crystal  space group  method  cohesive energy with spin-orbit coupling [eV/atom]
M-YTaO4  C2/c  r²SCAN  7.38
O8 Sc1 Si2 Ta1  I-4m2  r²SCAN  6.84
Hf2 N2 O1  P2_1/c  r²SCAN  7.26
Hf(CN2)2  Pbcn  r²SCAN  6.40